First-principles data

With r2SCAN+rVV10 with HSE06 band edges, we obtain for a Ta-on-Ag antisite (Ta_{Ag}) in Ag₃TaS₄ (silver tantalum sulfide) [P4̄3m, no. 215] (remark: further charges may be stable) a zero-phonon transition energy for electron capture by the q = +1 defect of 1.72 eV, a reorganisation energy λ for electron capture by a centre of charge +1 of 0.08 eV, a luminescence peak if a centre of charge +1 captures an electron radiatively of 1.63 eV and a free-to-bound emission linewidth at 300 K (electron capture in charge state +1) of 0.16 eV.